Computed values

MgSc3Hf2N6 in C2/m, monoclinic / DFT (r2SCAN) / plasma frequency: 4.11 eV / square root of the mean-square Fermi velocity: 7.52 ×10⁵ m/s / ρ0 × λ: 22.7 ×10⁻¹⁶ Ω m² / smallest principal plasma frequency: 3.24 eV / max. plasma freq.: 4.55 eV / resistivity–mean free path product along the best axis: 18.9 ×10⁻¹⁶ Ω m²
Cu2HgF4 in C2/c, monoclinic / DFT (r2SCAN) / plasma frequency: 2.68 eV / square root of the mean-square Fermi velocity: 3.97 ×10⁵ m/s / ρ0 × λ: 44.5 ×10⁻¹⁶ Ω m² / smallest principal plasma frequency: 0.88 eV / max. plasma freq.: 4.47 eV / resistivity–mean free path product along the best axis: 20.4 ×10⁻¹⁶ Ω m²
SrBi in P4/mmm / r²SCAN+rVV10 / plasma frequency: 5.23 eV / square root of the mean-square Fermi velocity: 8.49 ×10⁵ m/s / ρ0 × λ: 17.9 ×10⁻¹⁶ Ω m² / smallest principal plasma frequency: 3.44 eV / max. plasma freq.: 7.65 eV / resistivity–mean free path product along the best axis: 10.2 ×10⁻¹⁶ Ω m²
Zr3NiIr2Zn3 in P-62m, hexagonal / DFT (r2SCAN) / plasma frequency: 3.93 eV / square root of the mean-square Fermi velocity: 3.90 ×10⁵ m/s / ρ0 × λ: 13.6 ×10⁻¹⁶ Ω m² / smallest principal plasma frequency: 3.03 eV / max. plasma freq.: 5.29 eV / resistivity–mean free path product along the best axis: 8.51 ×10⁻¹⁶ Ω m²
Cs8Au5I in I-4, tetragonal / DFT (r2SCAN) / plasma frequency: 0.99 eV / square root of the mean-square Fermi velocity: 1.48 ×10⁵ m/s / ρ0 × λ: 77.6 ×10⁻¹⁶ Ω m² / smallest principal plasma frequency: 0.90 eV / max. plasma freq.: 1.04 eV / resistivity–mean free path product along the best axis: 72.4 ×10⁻¹⁶ Ω m²
NbMnB in P-62m, hexagonal / DFT (r2SCAN) / plasma frequency: 2.25 eV / square root of the mean-square Fermi velocity: 2.37 ×10⁵ m/s / ρ0 × λ: 25.0 ×10⁻¹⁶ Ω m² / smallest principal plasma frequency: 1.95 eV / max. plasma freq.: 2.76 eV / resistivity–mean free path product along the best axis: 15.8 ×10⁻¹⁶ Ω m²
CuAuTe in C2/m, monoclinic / r²SCAN+rVV10 / plasma frequency: 3.04 eV / square root of the mean-square Fermi velocity: 6.57 ×10⁵ m/s / ρ0 × λ: 36.1 ×10⁻¹⁶ Ω m² / smallest principal plasma frequency: 2.03 eV / max. plasma freq.: 4.11 eV / resistivity–mean free path product along the best axis: 21.1 ×10⁻¹⁶ Ω m²
MnNi5Rh4 in C2/m, monoclinic / DFT (r2SCAN) / plasma frequency: 4.15 eV / square root of the mean-square Fermi velocity: 2.72 ×10⁵ m/s / ρ0 × λ: 9.66 ×10⁻¹⁶ Ω m² / smallest principal plasma frequency: 3.67 eV / max. plasma freq.: 4.60 eV / resistivity–mean free path product along the best axis: 8.68 ×10⁻¹⁶ Ω m²